Calculated properties

According to DFT-PBEsol, Au3 Cu1 I4 [P-43m, No. 215] has a cell volume V (8 atoms) of 245.8 Å³.

According to DFT-r2SCAN, As2 Ga1 P1 Sb2 [Imm2, No. 44] (remark: doubtful: it relaxed to a cell whose proportions differ from the given one's by over 8%) has a cell volume V (Z = 2) of 337.8 Å³.

According to DFT-PBEsol, Ca1 Pt1 Si3 [I4mm, No. 107] has a volume of the conventional unit cell of 173.7 Å³ and a number of formula units Z of 2.

According to DFT-r2SCAN, GdGa3 [P63/mmc] has a conventional cell volume (Z = 2) of 155.8 Å³.

According to DFT-r2SCAN, K1 O3 [I4/mcm, No. 140] has a unit cell volume (Z = 8) of 524.2 Å³.

According to DFT-PBE, Al1 O6 Y3 [Cm, No. 8] has a unit cell volume (Z = 2) of 287.4 Å³ and a volume per atom of 14.37 Å³.

At the DFT-HSE06 level, Al3 As2 P1 [P-3m1, No. 164] shows a unit-cell volume of 103.9 Å³ and a number of formula units Z of 1.

At the PBE+U level, Ca4 Mn1 O13 V3 [R3m, No. 160] shows a conventional cell volume (hexagonal axes) of 764.8 Å³ and a number of formula units Z of 3.